Simulation summary

Ac2MgVO6 (R-3) / r2SCAN+U / vanadium electric field gradient (Vzz) -10.0 ×10²¹ V/m² / ηQ(V) 0.00 / V quadrupolar coupling magnitude 12.6 MHz / highest-frequency V NQR line 2.70 MHz / oxygen electric field gradient (Vzz) 1.32 ×10²¹ V/m² / ηQ(O) 0.66
hexagonal MoS₂(0001) deposited on trigonal CaZn₂P₂(0001) / r2SCAN+rVV10 / ideal work of separation (W_sep) 0.408 J/m² / shortest interatomic distance across the interface 2.88 Å / interface dipole -0.00552 eV
CH₃PbNO (Pnma) / HSE06+BSE / binding energy of the lowest zero-momentum exciton 0.845 eV / E_opt (first bright exciton) 3.985 eV / n(589 nm) with excitonic effects 1.962
Sr₃MgIn (C2/c), Cd replacing In, 1/6 substitution / DFT-PBEsol / lattice constant a 5.774 Å / lattice parameter b 22.10 Å / c-axis lattice parameter 5.770 Å / mean dopant–neighbour distance over the 8 closest atoms 3.498 Å / volumetric strain based on volume per atom 0.084 %
ordered SnTe₀.₂₅S₀.₇₅ (Pm), calculated at 300 K / r2SCAN+rVV10 / κL along a in a single 100 nm grain 0.79 W/mK / κL along b in a single 100 nm grain 1.9 W/mK / κL along c in a single 100 nm grain 0.43 W/mK
Mo₂CrIr₅ (Amm2) / DFT-r2SCAN / first-neighbor distance r(Cr–Ir) 2.66 Å / first-neighbor distance r(Mo–Ir) 2.68 Å / first-neighbor distance r(Ir–Ir) 2.69 Å
BaMg2Ga2N4 (Cm), at 600 K / DFT-r2SCAN / upper cut-off frequency enclosing 50% of the integrated spectral thermal conductivity κ(ω) for 100 nm grains 84 cm⁻¹ / upper cut-off frequency enclosing 90% of the integrated spectral thermal conductivity κ(ω) for 100 nm grains 303 cm⁻¹
NaAgCd₂In₂S₆ (Pm), superlattice with a 1 + 1 repeat / DFT-PBEsol (remark: doubtful: the gap is so narrow that the bands may be inverted) / hole eff. mass (directional harmonic avg.) 0.329 m_e